[DFT (r2SCAN)] BaPtO3 (space group P63cm): total magnetic moment = 0.00 μB/formula unit
[DFT (r2SCAN)] Li₂AuSn (space group F4̄3m): total magnetic moment per formula unit = 0.00 μB
[HSE06+D3] Fe₂MnGa (space group Fm3̄m) (remark: in its own antiferromagnetic order): magnetic moment = 0.00 μB/formula unit
[DFT (r2SCAN)] MoCoSi (space group Imma): magnetic moment = 0.00 μB/formula unit
[r2SCAN+U+rVV10] Cs₂GaTiI₆ (space group Immm): net magnetic moment = 0.00 μB per formula unit
[r2SCAN+rVV10] YAgTe₂ (space group P4̄2₁m): magnetic moment = 0.00 μB/formula unit
[hybrid DFT (HSE06)] Ca₄HfTiO₈ (space group Pnnm): net moment = 0.00 μB/formula unit
[r2SCAN+rVV10] Ca2AgO3 (space group Immm): magnetic moment per formula unit = 0.00 μB
[vdW-DF-cx] Sc₅Co₄Sb (space group P4/mmm): total spin moment per formula unit = 0.36 μB
[DFT (r2SCAN)] Cs₂HfTe₃ (space group C2/c): net moment per formula unit = 0.00 μB
[DFT (r2SCAN)] LiLaNi₄Si₃ (space group Cmcm): magnetic moment per formula unit = 0.00 μB
[DFT (r2SCAN)] Ni6SnTeSe (space group I4mm): magnetic moment per formula unit = 0.26 μB
[DFT (r2SCAN)] Ca₂Fe₂Cu (space group Immm) (remark: not the ground state): total spin moment per formula unit = 4.97 μB
[r2SCAN+rVV10] Lu₁₄ZrTe₁₈ (space group P1): magnetic moment = 0.00 μB/formula unit
[hybrid DFT (HSE06)] Ba3Hf2O7 (space group I4/mmm): total magnetic moment per formula unit = 0.00 μB
[DFT (PBE)] Fe3Ag2Co3Ga2 (space group P4mm) (remark: another spin order may be lower): total magnetic moment = 12.46 μB/formula unit